Computed values

Calculations on C8H10 [P2_1/c, monoclinic] (at 3 GPa) with DSH yield a computed E_g (direct) of 6.464 eV.
Measurements on unstrained Sr2Nb2O7 (layered perovskite, Cmc21) find a band gap of 3.9 eV. With HSE06, we obtain for strontium niobium oxide (Sr2Nb2O7) [C2/m, monoclinic] (constrained to the Ca2Nb2O7 lattice) a computed E_g (direct) of 5.748 eV.
Calculations on Zn5SSe3Te [R3m] with HSE06 yield a computed E_g (direct) of 1.357 eV.
With HSE06, we obtain for Mg3ZnSTe3 [R3m] a computed E_g (direct) of 2.468 eV, a G_H of 16.91 GPa, a Young's modulus (Voigt–Reuss–Hill average) of 44.94 GPa, an elastic constant C11 of 71.64 GPa, an elastic constant C12 of 34.90 GPa and an elastic constant C13 of 27.19 GPa.
Calculations on an atomically thin sheet of BiSb3Se4Te2 [Cm, monoclinic] (layer count 3) with LDA (remark: doubtful: the result may owe much to the strain of another method's geometry) yield a computed E_g (direct) of 0.554 eV.
Calculations on Ge2In2S5 [P-3m1, trigonal] with r2SCAN+rVV10 yield a computed E_g (direct) of 0.909 eV.
With rVV10, we obtain for Ge3Cl2Br4 [P-3m1, trigonal] a computed E_g (direct) of 2.177 eV.
Calculations on As2SSe2 [R-3m] (-1.2% uniaxial strain along [11-20]) with HSE06+D3 yield a computed E_g (direct) of 0.962 eV, a ΔE vs. the undeformed cell of 1.210 meV atom⁻¹ and a stress along the uniaxial loading direction (positive for tension) of -1.444 GPa.
Calculations on strontium platinum tungsten oxide (SrPtWO6) [P312, trigonal] (constrained to the BaPtWO6 lattice) with HISS yield a computed E_g (direct) of 4.213 eV.
Calculations on CuCdHgGaTe4 [I-4, tetragonal] with B1WC yield a computed E_g (direct) of 0.823 eV.
With HSE06, we obtain for Cs2Al2Se3S [Pm] a computed E_g (direct) of 4.014 eV and a median photon energy hν for optical transitions of 7.469 eV.
Calculations on zinc-blende Si0.5Ge0.5 (uniaxial strain ε = +0.5% along [110]) with PBEsol yield a computed E_g (direct) of 1.570 eV.
With HSE06+D3(BJ), we obtain for Sc2Si4O11 [P-1] (+1.6% uniaxial strain along [100]) a computed E_g (direct) of 6.027 eV.
Calculations on MgGa2Te4 [I422] (at 4 GPa) with HSE06 (remark: doubtful) yield a computed E_g (direct) of 0.203 eV.
With GW (G0W0@r2SCAN), we obtain for AsSI [P3m1] (on the lattice of SbSI) a computed E_g (direct) of 2.191 eV.
As measured, SnS (orthorhombic, Pnma) has a smallest direct gap of 1.3 eV (bulk). Calculations on tin sulfide (SnS) [Cmc2_1, orthorhombic] with HSE06 yield a computed E_g (direct) of 1.570 eV.
As measured, Al0.5In0.5N (alloy, wurtzite, P63mc) has an optical gap of 2.56 eV (film, sputtered on sapphire, degenerate n-type 10^20-10^21 cm-3, Burstein-Moss shifted). With DD-PBE0, we obtain for InAlN2 [P3m1] (-0.5% biaxial strain in the (11-20) plane) a computed E_g (direct) of 2.111 eV.
Calculations on Mg2HgZn3S6 [P3m1] with PBEsol yield a computed E_g (direct) of 1.036 eV.
With DD-RSH-CAM, we obtain for Ca2P2O7 [C2/m, monoclinic] a computed E_g (direct) of 9.934 eV.
With r2SCANh, we obtain for ordered Sr0.5Ca0.5S [P4/mmm, tetragonal] (under biaxial strain of +3% in the (001) plane) a computed E_g (direct) of 3.515 eV.
With DD-RSH-CAM, we obtain for Hf3SnO8 [I-42m] a computed E_g (direct) of 6.880 eV.
Calculations on ordered Cs0.5Li0.5I [P4/nmm, tetragonal] (uniaxial strain ε = +3% along [001]) with evGW0@r2SCAN yield a computed E_g (direct) of 6.248 eV.
Calculations on SbRhF6 [R-3] with HISS yield a computed E_g (direct) of 4.072 eV.
In experiments on ZnSnO3 (R3c), the band gap is 3.4 eV. With GW (G0W0@r2SCAN), we obtain for LN-type ZnSnO3 a computed E_g (direct) of 3.353 eV.
Calculations on CS14 [R-3m, rhombohedral] (at 8 GPa) with HSE06+D3 yield a computed E_g (direct) of 3.098 eV.
Calculations on ordered ZrS1.5Se0.5 [Pm, monoclinic] with DD-PBE0 yield a computed E_g (direct) of 1.531 eV.
Calculations on Pb4Sn3S6Se [Cm, monoclinic] (uniaxial strain ε = -1% along [010]) with SG4 (remark: doubtful: the k-points may have missed a band edge, or a crossing of bands) yield a computed E_g (direct) of 0.389 eV.
Calculations on Cu2CdSiS2Te2 [C2, monoclinic] with HSE06 yield a computed E_g (direct) of 1.628 eV and a median photon energy hν for optical transitions of 5.215 eV.
With MN15, we obtain for ordered Mg0.8Zn0.2Se [R-3m, rhombohedral] a computed E_g (direct) of 4.104 eV and a median photon energy hν for optical transitions of 8.269 eV.
With HSE06, we obtain for ordered CuAlTe1.5S0.5 [C2, monoclinic] a computed E_g (direct) of 2.098 eV and a direction-averaged hole mass m_h (harmonic mean) of 0.345 m0.
Calculations on δ-VPO5 (uniaxial strain ε = +2% along [001]) with HSE06 yield a computed E_g (direct) of 3.385 eV and a direction-averaged hole mass m_h (harmonic mean) of 4.882 m0.
With DD-r2SCANH, we obtain for Fr2HfF6 [P-3m1] a computed E_g (direct) of 11.93 eV.